## BaNi (space group P63/mmc)
DFT (r2SCAN) results
conventional cell volume: 108.4 Å³
number of formula units Z: 2